[r2SCAN] YCuF6 [R-3], Ag substituting for Cu, 1 in 4: largest atomic spin magnetic moment = 1.268 μB
[r2SCAN shifted to the HSE06 gap + spin-orbit coupling] KGaPo2 [No. 140]: computed optical absorption onset relative to E_g = 1.00 eV, energy at which direct absorption first reaches 10 per micrometre = 1.62 eV, direct-transition absorption coefficient α(589 nm) = 37 per μm, limiting efficiency of a 0.5-micrometre-thick solar cell based on the direct absorption spectrum = 4.3 %
[r2SCAN] Mg8RhIr2 [Immm]: color coordinate L* = 81, CIELAB a* (+ red, − green) = -2, CIELAB yellow-blue coordinate b* = 7, CIELAB chroma C* = 7
[r2SCAN+U] Sr3CoRhO6 [No. 15]: principal EFG component V_zz at the Co site = -3.93 ×10²¹ V/m², asymmetry parameter η of the Co EFG tensor = 0.28, abs(C_Q) for Co = 39.9 MHz, highest nuclear quadrupole resonance frequency of cobalt = 8.49 MHz, principal EFG component V_zz at the Rh site = -17.8 ×10²¹ V/m², asymmetry parameter η of the Rh EFG tensor = 0.37